DFT results

crystal	space group	system	functional	remark	result
Al₂SbP	P4̄m2, #115	holes	HSE06+SOC	-	thermoelectric power (TEP) at 900 K with doping of 1e+18 per cubic centimetre 617 μV/K; thermoelectric power (TEP) at 900 K with doping of 1e+19 per cubic centimetre 429 μV/K; thermoelectric power (TEP) at 900 K with doping of 1e+20 per cubic centimetre 258 μV/K; thermoelectric power (TEP) at 900 K with doping of 1e+21 per cubic centimetre 135 μV/K
Cs₂BeF₄	Pnma, #62	electrons	r2SCAN+SOC	-	thermoelectric power (TEP) at 900 K with doping of 1e+18 per cubic centimetre -537 μV/K; thermoelectric power (TEP) at 900 K with doping of 1e+19 per cubic centimetre -340 μV/K; thermoelectric power (TEP) at 900 K with doping of 1e+20 per cubic centimetre -158 μV/K
Cs(NH₃)NH₂	Pnma, #62	electrons	r2SCAN+SOC	-	thermoelectric power (TEP) at 900 K with doping of 1e+18 per cubic centimetre -529 μV/K; thermoelectric power (TEP) at 900 K with doping of 1e+19 per cubic centimetre -333 μV/K; thermoelectric power (TEP) at 900 K with doping of 1e+20 per cubic centimetre -152 μV/K
K2BaCr2O8	R-3m	electrons	HSE06+SOC	-	thermoelectric power (TEP) at 900 K with doping of 1e+18 per cubic centimetre -830 μV/K; thermoelectric power (TEP) at 900 K with doping of 1e+19 per cubic centimetre -632 μV/K; thermoelectric power (TEP) at 900 K with doping of 1e+20 per cubic centimetre -433 μV/K; thermoelectric power (TEP) at 900 K with doping of 1e+21 per cubic centimetre -235 μV/K
RuGa₃	P4₂/mnm, #136	electrons	HSE06+SOC	-	thermoelectric power (TEP) at 900 K with doping of 1e+18 per cubic centimetre 106 μV/K; thermoelectric power (TEP) at 900 K with doping of 1e+19 per cubic centimetre -452 μV/K; thermoelectric power (TEP) at 900 K with doping of 1e+20 per cubic centimetre -317 μV/K; thermoelectric power (TEP) at 900 K with doping of 1e+21 per cubic centimetre -158 μV/K
PtGeSe	Pca2₁, #29	electrons	r2SCAN+SOC	The undoped crystal's own electrons and holes change the coefficient by 10 μV/K or more up to 10¹⁸ per cm³ at 600 K and up to 10¹⁹ at 900 K, and the second set's often at heavier doping and lower temperature too. Those values hang on the gap, and on giving electrons and holes the same relaxation time. r2SCAN usually makes a gap too narrow. HSE06 gives these bands a gap of 0.86 eV	thermoelectric power (TEP) at 900 K with doping of 1e+18 per cubic centimetre -200 μV/K; thermoelectric power (TEP) at 900 K with doping of 1e+19 per cubic centimetre -349 μV/K; thermoelectric power (TEP) at 900 K with doping of 1e+20 per cubic centimetre -204 μV/K; thermoelectric power (TEP) at 900 K with doping of 1e+21 per cubic centimetre -96 μV/K
TlPO₃	P2₁/c, #14	electrons	r2SCAN+SOC	-	thermoelectric power (TEP) at 900 K with doping of 1e+18 per cubic centimetre -623 μV/K; thermoelectric power (TEP) at 900 K with doping of 1e+19 per cubic centimetre -425 μV/K; thermoelectric power (TEP) at 900 K with doping of 1e+20 per cubic centimetre -230 μV/K; thermoelectric power (TEP) at 900 K with doping of 1e+21 per cubic centimetre -72 μV/K
CdGeO3 ilmenite	R-3	holes	r2SCAN+SOC	-	thermoelectric power (TEP) at 900 K with doping of 1e+18 per cubic centimetre 919 μV/K; thermoelectric power (TEP) at 900 K with doping of 1e+19 per cubic centimetre 721 μV/K; thermoelectric power (TEP) at 900 K with doping of 1e+20 per cubic centimetre 522 μV/K; thermoelectric power (TEP) at 900 K with doping of 1e+21 per cubic centimetre 324 μV/K
CuPt-type InGaAs₂	-	holes	HSE06+SOC	-	thermoelectric power (TEP) at 900 K with doping of 1e+18 per cubic centimetre -31 μV/K; thermoelectric power (TEP) at 900 K with doping of 1e+19 per cubic centimetre 366 μV/K; thermoelectric power (TEP) at 900 K with doping of 1e+20 per cubic centimetre 225 μV/K; thermoelectric power (TEP) at 900 K with doping of 1e+21 per cubic centimetre 96 μV/K
BaVO₂(AsO₄)	P2₁/c, #14	holes	HSE06+SOC	-	thermoelectric power (TEP) at 900 K with doping of 1e+18 per cubic centimetre 779 μV/K; thermoelectric power (TEP) at 900 K with doping of 1e+19 per cubic centimetre 581 μV/K; thermoelectric power (TEP) at 900 K with doping of 1e+20 per cubic centimetre 382 μV/K; thermoelectric power (TEP) at 900 K with doping of 1e+21 per cubic centimetre 183 μV/K
AlN	R3m, #160	electrons	HSE06+SOC	-	thermoelectric power (TEP) at 900 K with doping of 1e+18 per cubic centimetre -631 μV/K; thermoelectric power (TEP) at 900 K with doping of 1e+19 per cubic centimetre -433 μV/K; thermoelectric power (TEP) at 900 K with doping of 1e+20 per cubic centimetre -240 μV/K; thermoelectric power (TEP) at 900 K with doping of 1e+21 per cubic centimetre -81 μV/K
Cu₂MgGeSe₄	I4̄2m, #121	electrons	r2SCAN+SOC	The undoped crystal's own electrons and holes change the coefficient by 10 μV/K or more up to 10¹⁸ per cm³ at 600 K and up to 10¹⁹ at 900 K, and the second set's often at heavier doping and lower temperature too. Those values hang on the gap, and on giving electrons and holes the same relaxation time. r2SCAN usually makes a gap too narrow. HSE06 gives these bands a gap of 1.15 eV	thermoelectric power (TEP) at 900 K with doping of 1e+18 per cubic centimetre -182 μV/K; thermoelectric power (TEP) at 900 K with doping of 1e+19 per cubic centimetre -230 μV/K; thermoelectric power (TEP) at 900 K with doping of 1e+20 per cubic centimetre -156 μV/K
SrSn₂F₆	C2/c, #15	holes	HSE06+SOC	-	thermoelectric power (TEP) at 900 K with doping of 1e+18 per cubic centimetre 776 μV/K; thermoelectric power (TEP) at 900 K with doping of 1e+19 per cubic centimetre 578 μV/K; thermoelectric power (TEP) at 900 K with doping of 1e+20 per cubic centimetre 379 μV/K; thermoelectric power (TEP) at 900 K with doping of 1e+21 per cubic centimetre 178 μV/K
ZnSiAsP	I2₁2₁2₁, #24	electrons	HSE06+SOC	-	thermoelectric power (TEP) at 900 K with doping of 1e+18 per cubic centimetre -617 μV/K; thermoelectric power (TEP) at 900 K with doping of 1e+19 per cubic centimetre -419 μV/K; thermoelectric power (TEP) at 900 K with doping of 1e+20 per cubic centimetre -231 μV/K; thermoelectric power (TEP) at 900 K with doping of 1e+21 per cubic centimetre -94 μV/K
Ge₄TeSe₃	Pmn2₁, #31	electrons	r2SCAN+SOC	The undoped crystal's own electrons and holes change the coefficient by 10 μV/K or more up to 10¹⁸ per cm³ at 600 K and up to 10¹⁹ at 900 K, and the second set's often at heavier doping and lower temperature too. Those values, of which some even have their sign reversed, hang on the gap, and on giving electrons and holes the same relaxation time. r2SCAN usually makes a gap too narrow. HSE06 gives these bands a gap of 0.81 eV	thermoelectric power (TEP) at 900 K with doping of 1e+18 per cubic centimetre 25 μV/K; thermoelectric power (TEP) at 900 K with doping of 1e+19 per cubic centimetre -374 μV/K; thermoelectric power (TEP) at 900 K with doping of 1e+20 per cubic centimetre -292 μV/K; thermoelectric power (TEP) at 900 K with doping of 1e+21 per cubic centimetre -146 μV/K
Y2ZnS4	Pnma	holes	HSE06+SOC	-	thermoelectric power (TEP) at 900 K with doping of 1e+18 per cubic centimetre 679 μV/K; thermoelectric power (TEP) at 900 K with doping of 1e+19 per cubic centimetre 481 μV/K; thermoelectric power (TEP) at 900 K with doping of 1e+20 per cubic centimetre 288 μV/K; thermoelectric power (TEP) at 900 K with doping of 1e+21 per cubic centimetre 117 μV/K
CsCOF₃	P2₁/c, #14	holes	r2SCAN+SOC	The holes are so heavy that they may hop rather than move in bands, which the calculation assumes	thermoelectric power (TEP) at 900 K with doping of 1e+18 per cubic centimetre 903 μV/K; thermoelectric power (TEP) at 900 K with doping of 1e+19 per cubic centimetre 705 μV/K; thermoelectric power (TEP) at 900 K with doping of 1e+20 per cubic centimetre 506 μV/K; thermoelectric power (TEP) at 900 K with doping of 1e+21 per cubic centimetre 307 μV/K
Rb2SeCl6	Fm-3m	holes	r2SCAN+SOC	-	thermoelectric power (TEP) at 900 K with doping of 1e+18 per cubic centimetre 782 μV/K; thermoelectric power (TEP) at 900 K with doping of 1e+19 per cubic centimetre 584 μV/K; thermoelectric power (TEP) at 900 K with doping of 1e+20 per cubic centimetre 385 μV/K; thermoelectric power (TEP) at 900 K with doping of 1e+21 per cubic centimetre 181 μV/K
CsCuO	Cmcm, #63	holes	HSE06+SOC	-	thermoelectric power (TEP) at 900 K with doping of 1e+18 per cubic centimetre 731 μV/K; thermoelectric power (TEP) at 900 K with doping of 1e+19 per cubic centimetre 533 μV/K; thermoelectric power (TEP) at 900 K with doping of 1e+20 per cubic centimetre 336 μV/K; thermoelectric power (TEP) at 900 K with doping of 1e+21 per cubic centimetre 145 μV/K
CaTaO₂N	Pmc2₁, #26	holes	HSE06+SOC	-	thermoelectric power (TEP) at 900 K with doping of 1e+18 per cubic centimetre 738 μV/K; thermoelectric power (TEP) at 900 K with doping of 1e+19 per cubic centimetre 539 μV/K; thermoelectric power (TEP) at 900 K with doping of 1e+20 per cubic centimetre 341 μV/K; thermoelectric power (TEP) at 900 K with doping of 1e+21 per cubic centimetre 142 μV/K
Al₈SbAs₇	F4̄3m, #216	holes	HSE06+SOC	-	thermoelectric power (TEP) at 900 K with doping of 1e+18 per cubic centimetre 640 μV/K; thermoelectric power (TEP) at 900 K with doping of 1e+19 per cubic centimetre 442 μV/K; thermoelectric power (TEP) at 900 K with doping of 1e+20 per cubic centimetre 253 μV/K; thermoelectric power (TEP) at 900 K with doping of 1e+21 per cubic centimetre 103 μV/K
Ba2In2O5	P4/mmm	holes	HSE06+SOC	-	thermoelectric power (TEP) at 900 K with doping of 1e+18 per cubic centimetre 696 μV/K; thermoelectric power (TEP) at 900 K with doping of 1e+19 per cubic centimetre 498 μV/K; thermoelectric power (TEP) at 900 K with doping of 1e+20 per cubic centimetre 300 μV/K; thermoelectric power (TEP) at 900 K with doping of 1e+21 per cubic centimetre 115 μV/K
AgP₃O₈	C2/m, #12	holes	HSE06+SOC	The holes are so heavy that they may hop rather than move in bands, which the calculation assumes	thermoelectric power (TEP) at 900 K with doping of 1e+18 per cubic centimetre 844 μV/K; thermoelectric power (TEP) at 900 K with doping of 1e+19 per cubic centimetre 645 μV/K; thermoelectric power (TEP) at 900 K with doping of 1e+20 per cubic centimetre 446 μV/K; thermoelectric power (TEP) at 900 K with doping of 1e+21 per cubic centimetre 244 μV/K